DFT results

formula	space group	system	functional	remark	result
ZnCu3Y2	#8	-	r2SCAN	-	DOS(EF) 0.64 per eV per atom
Ca2SiF8	C2/m	-	r2SCAN	-	volume per atom 12.2 Å^3/atom
D023 ZrAl3	I4/mmm	-	r2SCAN	-	bare Drude plasma energy 4.44 eV; lowest principal unscreened plasma frequency 3.52 eV; lowest plasmon energy 16.47 eV; solar absorptivity of the opaque material 44 %; fraction of daylight transmitted by a 10-nm-thick film 16 %; hyperbolic window width 0.00 eV
TlCdLi2(110) surface	#216	9.5 Å thick film	LDA	-	work function φ 4.11 eV
PbCo5Ge	#123	-	LDA	-	volume per atom 12.6 Å^3/atom
MoNa3O4Cl	#129	-	r2SCAN	-	ab-plane hole mass 43 m_e; effective mass of holes in the c direction 8.3 m_e
amorphous Si-H-N (19 at.% H and 18 at.% N, balance Si, 2.310 g/cm3)	-	-	r2SCAN+rVV10	a learned potential made the glass	cell pressure 1.4 GPa
AuFe4Nb	#216	-	r2SCAN	-	net magnetization 1.43 μB per atom
TmSbO4	P-1	-	HSE06	4f levels left out	theoretical band gap 4.33 eV
FeNbGe	#189	-	r2SCAN	-	volume per atom 14.7 Å^3/atom
MgZnSeS	P1	-1.2% biaxial strain in the (001) plane	HSE06	-	theoretical band gap 2.91 eV
Sr2Au4InGe3	P-4m2	-	r2SCAN	-	principal component of the electric field gradient at the strontium site 1.90 ×10²¹ V/m²; asymmetry parameter of the electric field gradient at Sr 0.57; absolute value of the nuclear quadrupole coupling constant of strontium 14.0 MHz; highest Sr NQR frequency 2.27 MHz; principal component of the electric field gradient at the indium site -8.63 ×10²¹ V/m²; asymmetry parameter of the electric field gradient at In 0.00